{"formula": "YAuTe2", "sg": "R3m", "xc": "DFT-HSE06", "calculated monolayer band gap [eV]": 1.49}
{"formula": "Sc2RhAl", "sg": "P4/mmm", "xc": "DFT-r2SCAN", "volume [Å³ per atom]": 18}
{"formula": "α-AlF3", "sg": "R-3c", "case": "Cl on F's site", "xc": "r2SCAN with HSE06 band edges", "zero-phonon line for electron capture in charge state +1 [eV]": 8.08, "Franck–Condon shift for electron capture at charge +1 [eV]": 1.77, "average phonon energy ⟨ħω⟩ for electron trapping at a defect of charge +1 [meV]": 62, "lower-bound Huang-Rhys factor for capture of an electron by the defect with charge +1": 28.4, "classical ΔEb for nonradiative electron capture at charge +1 [eV]": 5.63, "luminescence peak if a centre of charge +1 captures an electron radiatively [eV]": 6.31}
{"formula": "Zr3SnN", "sg": "Cmcm", "case": "oxygen incorporated on the nitrogen sublattice (O_N), 1 in 6", "xc": "DFT-PBEsol", "density of electronic states g(E) within roughly 0.4 eV on either side of the Fermi level [states/eV per atom]": 0.517}
{"formula": "Pnnm NiSb2(110) on Fd-3m ZnAl2O4(110)", "xc": "r2SCAN+rVV10", "shortest film–substrate distance [Å]": 2.07, "potential step due to the interface dipole [eV]": -0.28}
{"formula": "Rh3Ir", "sg": "I4/mmm", "xc": "DFT-r2SCAN", "shear modulus μ [GPa]": 182, "tensile modulus [GPa]": 457}
{"formula": "Tl3Pb2Br8", "sg": "C2/m", "xc": "DFT-HSE06", "maximum absolute local magnetic moment on Br (atomic-sphere integration) [μ_B]": 0.14, "maximum absolute local magnetic moment on Tl (atomic-sphere integration) [μ_B]": 0.12}
{"formula": "CuAt", "sg": "F-43m", "xc": "PBEsol+SOC", "volume [Å³ per atom]": 30}